{"formula": "CsMo₆Se₇", "sg": "R-3", "measured": "density = 6.33 g/cm³ (X-ray density from lattice parameters)", "xc": "DFT-r2SCAN", "Poisson's ratio ν": 0.34, "mass per unit volume [g/cm³]": 6.09, "inverse volume compressibility [GPa]": 30.8}